| Crystal | Symmetry | Theory | Result |
|---|---|---|---|
| Li2CuAs | P63/mmc | r2SCAN meta-GGA | volume of the unit cell 118.3 Å³; number of atoms in the cell 8 |
| SrMgSi | Pnma, #62 | r2SCAN meta-GGA | volume of the unit cell (12 atoms) 303.4 Å³ |
| NiAs-type VS | P63/mmc | DFT (PBEsol) | volume of the unit cell (Z = 2) 51.03 Å³ |
| Mo₂Ir₃Co₃ | Amm2, #38 | DFT (PBEsol) | unit cell volume 206.3 Å³; number of atoms in the cell 16 |